[r2SCAN] ScTiGa6 [P4/mmm]: energy above hull (E_hull) = 31 meV per atom, E_coh = 3.64 eV/atom, density of states at the Fermi level = 0.32 per eV per atom, bare linear specific-heat coefficient γb = 6.00 mJ/(mol K²), D_calc = 6.59 g/cm3
[r²SCAN+U] MgCrV(PO4)2F2 [P-1]: Cv (T = 50 K) = 26 J/(mol K), Cv (T = 100 K) = 88 J/(mol K), Cv (T = 200 K) = 190 J/(mol K), Cv (T = 298 K) = 250 J/(mol K), Cv (T = 600 K) = 327 J/(mol K), Cv (T = 1000 K) = 356 J/(mol K)